Simulation summary

formula; space group; theory; result
Ca2LaAgS4; No. 10; MACE-MPA-0 (machine-learned potential); "conventional cell volume 189.7 Å³; number of formula units Z 1"
CuInF4; No. 12; rev-vdW-DF2; "conventional cell volume 172.1 Å³; number of atoms in the cell 12"
FeTa3S6; No. 182; rev-vdW-DF2; "conventional cell volume 326.0 Å³; number of formula units Z 2"
TiTa3N2Cl; No. 164; DFT (PBE); "conventional cell volume (14 atoms) 206.6 Å³; volume per atom 14.76 Å³"
CuBi; No. 51; DFT (r2SCAN); "conventional cell volume 180.1 Å³; number of atoms in the cell 8; volume per atom 22.51 Å³"
MgLaPt2Al2; No. 164; MACE-MPA-0 (machine-learned potential); "conventional cell volume 120.2 Å³; number of atoms in the cell 6"
AlBr2I; C2/m; vdW-DF; "conventional cell volume 523.7 Å³; number of atoms in the cell 16; volume per atom 32.73 Å³"
HfMoCSi; No. 160; DFT (r2SCAN); "conventional cell volume (hexagonal axes) 170.7 Å³; number of atoms in the cell 12; volume per atom 14.23 Å³"